{"formula": "trigonal Tl3CuMn2Cl8", "sg": "No. 164", "xc": "r2SCAN+U+rVV10", "net magnetization [μB per atom]": 0.00}
{"formula": "tetragonal Pd12Au3Al", "sg": "No. 123", "xc": "DFT (r2SCAN)", "net magnetization [μB per atom]": 0.03}
{"formula": "MgFeGaO4", "sg": "Imma", "xc": "r2SCAN+U", "net magnetization [μB per atom]": 0.00}
{"formula": "monoclinic Li5FeSi2O8", "sg": "No. 5", "xc": "r2SCAN+U", "net magnetization [μB per atom]": 0.00}
{"formula": "Fe7C3", "sg": "Pnma", "xc": "AM05", "net magnetization [μB per atom]": 1.09}
{"formula": "triclinic Li2AgZnF6", "sg": "No. 1", "xc": "DFT (r2SCAN)", "net magnetization [μB per atom]": 0.00}
{"formula": "monoclinic Cu2Al2O5", "sg": "No. 15", "xc": "DFT (r2SCAN)", "net magnetization [μB per atom]": 0.00}
{"formula": "tetragonal HfNb3Zn", "sg": "No. 99", "xc": "DFT (r2SCAN)", "net magnetization [μB per atom]": 0.00}
{"formula": "tetragonal AgCd2GaTe4", "sg": "No. 121", "xc": "r2SCAN+rVV10", "net magnetization [μB per atom]": 0.00}
{"formula": "Cu3HfO5", "sg": "P-1", "xc": "r2SCAN+U", "net magnetization [μB per atom]": 0.00}
{"formula": "cubic Zn7BeTe8", "sg": "No. 216", "xc": "r2SCAN+rVV10", "net magnetization [μB per atom]": 0.00}
{"formula": "Ti3GaC2", "sg": "P63/mmc", "xc": "DFT (r2SCAN)", "net magnetization [μB per atom]": 0.00}
{"formula": "trigonal Co3Pt2", "sg": "No. 164", "case": "(0001) in-plane biaxial strain of +1.5%, no out-of-plane cell relaxation", "xc": "AM05", "net magnetization [μB per atom]": 1.10}
{"formula": "tetragonal YMnSi", "sg": "No. 129", "xc": "DFT (r2SCAN)", "net magnetization [μB per atom]": 0.00}
{"formula": "monoclinic CsBa3Si4", "sg": "No. 11", "xc": "r2SCAN+rVV10", "net magnetization [μB per atom]": 0.00}
{"formula": "orthorhombic ZrFe5B2", "sg": "No. 71", "case": "ferromagnetically ordered", "xc": "hybrid DFT (HSE06)", "net magnetization [μB per atom]": 1.49}